According to r²SCAN+rVV10, AgCuSb2Se4 (space group C2) has an electrons per atom (filled shells, Sb 5p) of 2.5, an electrons per atom (filled shells, Se 4p) of 4.6 and a band centre from the Fermi level (filled shells, Se 4p) of -3.71 eV. At the r²SCAN+rVV10 level, C6H13NO2 (space group P1) shows an electrons per atom (filled shells, C 2p) of 2.9, a band centre from the valence band top (filled shells, C 2p) of -4.12 eV, an electrons per atom (filled shells, H 1s) of 0.7, a band centre from the valence band top (filled shells, H 1s) of -4.85 eV, an electrons per atom (filled shells, O 2p) of 4.7 and a band centre from the valence band top (filled shells, O 2p) of -2.39 eV. According to r²SCAN+U, Ba3V(BO3)3 (space group R-3) has an electrons per atom (filled shells, Ba 5p) of 5.9, a band centre from the valence band top (filled shells, Ba 5p) of -11.91 eV, an electrons per atom (filled shells, V 3d) of 3.1, a band centre from the valence band top (filled shells, V 3d) of -2.10 eV, an electrons per atom (filled shells, B 2p) of 1.0 and a band centre from the valence band top (filled shells, B 2p) of -5.49 eV. According to r²SCAN, Li7N2H (space group R-3m) has an electrons per atom (filled shells, N 2p) of 5.0, a band centre from the valence band top (filled shells, N 2p) of -1.16 eV, an electrons per atom (filled shells, H 1s) of 1.5 and a band centre from the valence band top (filled shells, H 1s) of -4.00 eV. At the r²SCAN level, Sr2MgGa3Sn4 (space group P-4m2) shows an electrons per atom (filled shells, Sn 5p) of 3.1 and a band centre from the Fermi level (filled shells, Sn 5p) of -2.90 eV. According to r²SCAN, LaMgAg2Au4 (space group R-3m) has an electrons per atom (filled shells, La 5d) of 2.2, a band centre from the Fermi level (filled shells, La 5d) of -2.64 eV, an electrons per atom (filled shells, La 4f) of 0.2, a band centre from the Fermi level (filled shells, La 4f) of -2.46 eV, an electrons per atom (filled shells, Ag 4d) of 9.9 and a band centre from the Fermi level (filled shells, Ag 4d) of -4.68 eV. At the r²SCAN level, K2ThIrO6 (space group Fm-3m) shows an electrons per atom (filled shells, Ir 5d) of 5.9, a band centre from the valence band top (filled shells, Ir 5d) of -5.10 eV, an electrons per atom (filled shells, O 2p) of 4.8 and a band centre from the valence band top (filled shells, O 2p) of -2.69 eV. At the r²SCAN+U+rVV10 level, AgVI3 (space group R-3) shows an electrons per atom (filled shells, Ag 4d) of 9.9, a band centre from the valence band top (filled shells, Ag 4d) of -3.39 eV, an electrons per atom (filled shells, V 3d) of 3.7, a band centre from the valence band top (filled shells, V 3d) of -0.92 eV, an electrons per atom (filled shells, I 5p) of 5.4 and a band centre from the valence band top (filled shells, I 5p) of -2.55 eV. At the r²SCAN level, ordered Pd2Sn0.5Si0.5 (space group Pnma) shows an electrons per atom (filled shells, Si 3p) of 2.7 and a band centre from the Fermi level (filled shells, Si 3p) of -4.63 eV. According to r²SCAN, Ba3Y(BO3)3 (space group R-3) has an electrons per atom (filled shells, O 2p) of 5.1 and a band centre from the valence band top (filled shells, O 2p) of -2.32 eV. At the r²SCAN level, La2Co2Cl (space group P-6m2) shows an electrons per atom (filled shells, La 5d) of 2.2, a band centre from the Fermi level (filled shells, La 5d) of -2.20 eV, an electrons per atom (filled shells, La 4f) of 0.2, a band centre from the Fermi level (filled shells, La 4f) of -2.02 eV, an electrons per atom (filled shells, Co 3d) of 7.7 and a band centre from the Fermi level (filled shells, Co 3d) of -2.62 eV. According to r²SCAN, Nb5Te4 (space group I4/m) has an electrons per atom (filled shells, Nb 4d) of 4.5, a band centre from the Fermi level (filled shells, Nb 4d) of -2.60 eV, an electrons per atom (filled shells, Te 5s) of 1.6, a band centre from the Fermi level (filled shells, Te 5s) of -12.82 eV, an electrons per atom (filled shells, Te 5p) of 4.1 and a band centre from the Fermi level (filled shells, Te 5p) of -4.68 eV.